First-principles data

At the DFT (r2SCAN) level, trigonal CaHfWO6 (space group P-31c, trigonal) shows a rms displacement at 298 K (O, c) of 0.090 Å and a rms displacement at 298 K (O, perpendicular to c) of 0.087 Å.

According to DFT (r2SCAN), orthorhombic RuAl2 (space group Fddd, orthorhombic) has a rms displacement at 298 K (Ru, a) of 0.057 Å, a rms displacement at 298 K (Ru, b) of 0.053 Å, a rms displacement at 298 K (Ru, c) of 0.051 Å, a rms displacement at 298 K (Al, a) of 0.069 Å, a rms displacement at 298 K (Al, b) of 0.073 Å and a rms displacement at 298 K (Al, c) of 0.066 Å.

At the DFT (r2SCAN) level, monoclinic Sr3CaSn4O12 (space group Pm, monoclinic) shows a rms displacement at 298 K (Sr, a) of 0.078 Å, a rms displacement at 298 K (Sr, b) of 0.077 Å, a rms displacement at 298 K (Sr, c) of 0.081 Å, a rms displacement at 298 K (Ca, a) of 0.089 Å, a rms displacement at 298 K (Ca, b) of 0.102 Å and a rms displacement at 298 K (Ca, c) of 0.087 Å.

According to r2SCAN+rVV10, monoclinic Ca4Te2SeS (space group P2/m, monoclinic) has a rms displacement at 298 K (Se, a) of 0.092 Å, a rms displacement at 298 K (Se, b) of 0.091 Å, a rms displacement at 298 K (Se, c) of 0.093 Å, a rms displacement at 298 K (S, a) of 0.096 Å, a rms displacement at 298 K (S, b) of 0.096 Å and a rms displacement at 298 K (S, c) of 0.096 Å.

According to r2SCAN+U, tetragonal CaTaWO6 (space group P42nm, tetragonal) has a rms displacement at 298 K (O, c) of 0.075 Å and a rms displacement at 298 K (O, perpendicular to c) of 0.084 Å.

At the DFT (r2SCAN) level, trigonal BiTiSbO6 (space group P312, trigonal) shows a rms displacement at 298 K (Bi, c) of 0.085 Å, a rms displacement at 298 K (Bi, perpendicular to c) of 0.092 Å, a rms displacement at 298 K (Ti, c) of 0.096 Å, a rms displacement at 298 K (Ti, perpendicular to c) of 0.066 Å, a rms displacement at 298 K (Sb, c) of 0.073 Å and a rms displacement at 298 K (Sb, perpendicular to c) of 0.060 Å.

At the DFT (r2SCAN) level, tetragonal BeCN2 (space group I-42d, tetragonal) shows a rms displacement at 298 K (Be, c) of 0.073 Å, a rms displacement at 298 K (Be, perpendicular to c) of 0.086 Å, a rms displacement at 298 K (C, c) of 0.066 Å, a rms displacement at 298 K (C, perpendicular to c) of 0.079 Å, a rms displacement at 298 K (N, c) of 0.068 Å and a rms displacement at 298 K (N, perpendicular to c) of 0.089 Å.

At the DFT (r2SCAN) level, Nd3Si2O8Cl (space group C2/c) shows a rms displacement at 298 K (Nd, a) of 0.075 Å, a rms displacement at 298 K (Nd, b) of 0.073 Å, a rms displacement at 298 K (Nd, c) of 0.068 Å, a rms displacement at 298 K (Si, a) of 0.071 Å, a rms displacement at 298 K (Si, b) of 0.065 Å and a rms displacement at 298 K (Si, c) of 0.061 Å.

At the DFT (r2SCAN) level, orthorhombic Ba2GeS3F2 (space group Pnma, orthorhombic) shows a rms displacement at 298 K (Ba, a) of 0.092 Å, a rms displacement at 298 K (Ba, b) of 0.097 Å, a rms displacement at 298 K (Ba, c) of 0.098 Å, a rms displacement at 298 K (Ge, a) of 0.093 Å, a rms displacement at 298 K (Ge, b) of 0.088 Å and a rms displacement at 298 K (Ge, c) of 0.102 Å.

According to DFT (r2SCAN), tetragonal LiNdTiO4 (space group P4/nmm, tetragonal) has a rms displacement at 298 K (Li, c) of 0.135 Å, a rms displacement at 298 K (Li, perpendicular to c) of 0.101 Å, a rms displacement at 298 K (Nd, c) of 0.066 Å, a rms displacement at 298 K (Nd, perpendicular to c) of 0.071 Å, a rms displacement at 298 K (Ti, c) of 0.074 Å and a rms displacement at 298 K (Ti, perpendicular to c) of 0.058 Å.